DFT results

formula & space group & case & theory & site-averaged isomer shift δ$_{IS}$ (rel. to InSb) [mm/s] \\
\hline
LaYAg$_2$Sb$_4$ & P4mm, #99 & 121Sb Mössbauer spectrum & r²SCAN+rVV10 & -0.05 \\